Compound, Space group, Functional, Result
CsCaGeSe3, "Cm, #8", DFT (PBE), unit cell volume (Z = 4) 815.8 Å³
Ag5Te2Se, "C2/c, #15", DFT (r2SCAN), volume of the conventional unit cell 837.8 Å³; number of formula units Z 4
cubic Laves phase SrPt2, -, PET-OMat-S (machine-learned potential), unit cell volume (Z = 8) 488.7 Å³; volume per atom 20.36 Å³
MnFeCo2Ni4, Pmm2, PET-OMat-S (machine-learned potential), unit cell volume 88.95 Å³; number of formula units Z 1